DFT results

Compound  Symmetry  Method  Volume [Å³/atom]
CrAu$_{14}$Sb  Amm2, No. 38  r²SCAN  18